First-principles data

Formula  Space group  Method  Magnetisation [T]  Spin polarisation at Fermi level [%]
HfMoFe4  F-43m  r2SCAN  1.37  38